Calculated properties

1. InS (indium monosulfide) (P63/mmc, No. 194): LDA unit-cell volume 198.1 Å³, number of formula units Z 4
2. Mg3ZnIn2 (P4/mmm, No. 123): PET-OMat-S (machine-learned potential) (remark: doubtful: it relaxed to a cell whose proportions differ from the given one's by over 8%) cell volume 130.1 Å³, number of formula units Z 1, volume per atom 21.69 Å³
3. RbTl2ZrI8 (P-1, No. 2): r2SCAN+rVV10 volume of the conventional unit cell (Z = 1) 479.5 Å³
4. CoRuP2 (P21/m): PET-OMat-S (machine-learned potential) volume of the conventional unit cell (8 atoms) 101.7 Å³, volume per atom 12.72 Å³
5. ThCr2Si2-type SrPd2Sb2 (I4/mmm, No. 139): PBEsol volume of the conventional unit cell 231.7 Å³, number of atoms in the cell 10
6. In2Ga3P2Bi3 (R3m): r2SCAN cell volume (hexagonal axes, Z = 3) 883.0 Å³
7. Sc2GaAl3N6 (Cm, No. 8): MACE-MPA-0 (machine-learned potential) cell volume V 288.7 Å³, number of atoms in the cell 24
8. CaAl2Te2Se2 (Pnc2, No. 30): r2SCAN cell volume V (Z = 2) 404.3 Å³